Computed values

[MACE-MPA-0+D3(BJ) (machine-learned potential)] MoSTe (Pmmn): cell volume V = 261.3 Å³, number of formula units Z = 4
[GGA-PBEsol] BMnOSb (Pmc2_1): cell volume V (Z = 2) = 125.8 Å³, volume per atom = 15.72 Å³
[r²SCAN+D3(BJ)] Se (R-3m): cell volume V (hexagonal axes) = 154.4 Å³, number of atoms in the cell = 6
[rev-vdW-DF2] Nb2TaPdSi4 (Pm): cell volume V = 123.4 Å³, number of formula units Z = 1, volume per atom = 15.43 Å³
[r²SCAN] Ga2InN6Sc3 (Pmmm): cell volume V (Z = 1) = 133.0 Å³
[GGA-PBEsol] CCrMn2Si (Cmcm): cell volume V = 201.4 Å³, number of formula units Z = 4
[r²SCAN] La4Ni3Zn (Pmm2): cell volume V (Z = 1) = 191.8 Å³
[CHGNet 0.3.0 (machine-learned potential)] Al3C3Sc (P6_3/mmc): cell volume V (14 atoms) = 164.2 Å³
[optB88-vdW] CSe2Ti2 (I4/mmm): cell volume V (Z = 2) = 198.5 Å³, volume per atom = 19.85 Å³
[PET-MAD-S 1.6 (machine-learned potential)] AuBi3Ca6Cu2 (Immm): cell volume V (24 atoms) = 645.9 Å³
[PET-OMat-S (machine-learned potential)] PdSb4 (Ccce): cell volume V (Z = 4) = 507.7 Å³
[CHGNet 0.3.0 (machine-learned potential)] InTe (Fm-3m): cell volume V (8 atoms) = 249.1 Å³, volume per atom = 31.13 Å³